Calculations on zirconium vanadium nitride (Zr2VN3) in Immm, #71 (j: 0.2, double counting: fixed, bands: pbesol, kelvin: 600) with PBEsol+DMFT at 600 K with J = 0.2 eV and a fixed double counting yield a magnetic-ion contribution to the states at the poorer edge of the DMFT gap (0 if there is no gap or a wide band sets it) of 0.00 %.
With r²SCAN+DMFT at 600 K, we obtain for strontium vanadium oxide (SrVO3) in P63/mmc, #194 (double counting: following, bands: r2scan, kelvin: 600) a magnetic-ion contribution to the states at the poorer edge of the DMFT gap (0 if there is no gap or a wide band sets it) of 0.00 %.
Calculations on nickel zirconium oxide (Ni2ZrO4) in Fd-3m, #227 with PBEsol+DMFT at 600 K yield a magnetic-ion contribution to the states at the poorer edge of the DMFT gap (0 if there is no gap or a wide band sets it) of 32 %.
Calculations on ZrTi5C3 in C2/m with PBEsol+DMFT at 600 K with a fixed double counting yield a magnetic-ion contribution to the states at the poorer edge of the DMFT gap (0 if there is no gap or a wide band sets it) of 0.00 %.